NbCoGa2 (space group P4/mmm) was studied in PET-OMat-S (machine-learned potential), where its unit-cell volume (Z = 1) equals 57.34 Å³.
Fe9Ga2Si (space group I4/mmm) was studied in DFT-PBE, where its unit cell volume equals 282.9 Å³ and its number of formula units Z equals 2.
Within vdW-DF2, Hg2Zn3Se2STe2 (space group Cm) is found to have a conventional cell volume of 608.1 Å³ and a number of atoms in the cell of 20.
Cu3O2 (space group Cmmm) was studied in r²SCAN+U, where its unit cell volume (10 atoms) equals 155.9 Å³.
Within DFT-r2SCAN, lanthanum yttrium sulfide (space group Pnma) is found to have a conventional cell volume of 469.6 Å³, a number of atoms in the cell of 20 and a volume per atom of 23.48 Å³.
Within EAM (force field), Pt3Ag2Cu (space group P-3m1) is found to have a unit cell volume of 87.53 Å³ and a number of formula units Z of 1.
Within SevenNet-l3i5 (machine-learned potential), PdSn6 (space group P4/mmm) (remark: doubtful: it relaxed to a cell whose proportions differ from the given one's by over 8%) is found to have a unit cell volume (Z = 1) of 185.5 Å³.
LaAl (space group Cmcm) was studied in DFT-PBEsol, where its cell volume V (Z = 8) equals 407.4 Å³ and its volume per atom equals 25.46 Å³.
Hg2SnGeAs4 (space group I-4) was studied in DFT-HSE06, where its unit cell volume equals 430.2 Å³, its number of formula units Z equals 2 and its volume per atom equals 26.89 Å³.
Cr3Si-type Ta3Si was studied in DFT-r2SCAN, where its unit cell volume (8 atoms) equals 132.5 Å³.
InGa3AlN5 (space group R3m) was studied in DFT-PBE, where its cell volume V (hexagonal axes) equals 370.8 Å³ and its number of formula units Z equals 3.
Ta3MoSi2 (space group Fmm2) was studied in PET-MAD-S 1.6 (machine-learned potential), where its conventional cell volume (24 atoms) equals 372.9 Å³.
Cu2PoO4 (space group I4_1/a) was studied in r²SCAN+U, where its unit-cell volume (Z = 4) equals 315.6 Å³ and its volume per atom equals 11.27 Å³.
Within DFT-PBEsol, BaSrCu2Ge6 (space group Amm2) is found to have a conventional cell volume of 400.0 Å³ and a number of formula units Z of 2.
gadolinium monosulfide (space group Fm-3m) was studied in DFT-r2SCAN, where its unit cell volume (Z = 4) equals 174.6 Å³ and its volume per atom equals 21.83 Å³.
Au3AgIn3Sb2 (space group I-4m2) was studied in DFT-r2SCAN, where its volume of the conventional unit cell equals 433.2 Å³ and its number of formula units Z equals 2.
Within DFT-PBEsol, Zn3CdAs4O14 (space group P1) is found to have a cell volume V of 272.5 Å³ and a number of formula units Z of 1.
AlScIrPt (space group F-43m) was studied in DFT-r2SCAN, where its cell volume (16 atoms) equals 247.6 Å³.
Within DFT-r2SCAN, ScFeGeTe (space group P3m1) is found to have a cell volume V (4 atoms) of 91.80 Å³.
Within r²SCAN+rVV10, In2AlSe4 (space group I-42m) is found to have a cell volume V (14 atoms) of 396.8 Å³.
Within PBE+D3(BJ), NbWS3Se (space group P3m1) is found to have a conventional cell volume (Z = 1) of 111.3 Å³.
stishovite (silicon(IV) oxide) was studied in DFT-r2SCAN, where its unit cell volume equals 46.73 Å³ and its number of formula units Z equals 2.
Within DFT (LDA), SrRu2P2 (space group I4/mmm) is found to have a unit cell volume of 173.0 Å³, a number of atoms in the cell of 10 and a volume per atom of 17.30 Å³.
Within DFT-r2SCAN, Ta3Sn (space group P4/nmm) is found to have a unit-cell volume (8 atoms) of 152.2 Å³ and a volume per atom of 19.03 Å³.
Sr2Pd2CuGe3 (space group Pm) was studied in DFT-HSE06, where its cell volume V equals 170.0 Å³ and its number of formula units Z equals 1.
Within MACE-MPA-0 (machine-learned potential), Au2InGaO4 (space group C2/m) is found to have a volume of the unit cell of 224.8 Å³, a number of formula units Z of 2 and a volume per atom of 14.05 Å³.
RbGdTe4 (space group P4/nbm) was studied in SevenNet-0 (machine-learned potential), where its volume of the conventional unit cell equals 443.9 Å³ and its number of atoms in the cell equals 12.
K2ZnSi2O6 (space group C222_1) was studied in r²SCAN+rVV10, where its unit cell volume (44 atoms) equals 615.1 Å³.
ordered Mg0.75Hg0.25Se (space group Pm-3m) was studied in PET-OMat-S (machine-learned potential), where its unit cell volume equals 176.2 Å³ and its number of atoms in the cell equals 8.
SrCa2Ni9 (space group R-3m) was studied in MACE-MPA-0 (machine-learned potential), where its cell volume V (hexagonal axes, 36 atoms) equals 540.9 Å³.
barium pyrocarbonate (space group C2/c) was studied in DFT-HSE06, where its unit-cell volume (Z = 4) equals 561.0 Å³ and its volume per atom equals 17.53 Å³.
NaSnAs (space group R3m) was studied in rMS-RPBEl (remark: doubtful: the cell isn't fully relaxed), where its unit-cell volume (hexagonal axes) equals 255.2 Å³ and its number of atoms in the cell equals 9.